Simulation summary

Crystal, Symmetry, Case, Method, Result
ordered Mg0.5Zn0.5Se, P-42_1m, "(2,2) superlattice", GGA-PBEsol, formation energy per atom -0.89 eV atom⁻¹
Al2O3 (100) (C2/m) grown on PrScO3 (101) (Pnma), -, -, r2SCAN+rVV10, ideal work of separation (W_sep) 1.71 J/m²; shortest nearest-neighbor distance across the interface 1.88 angstrom; interface dipole barrier 1.50 eV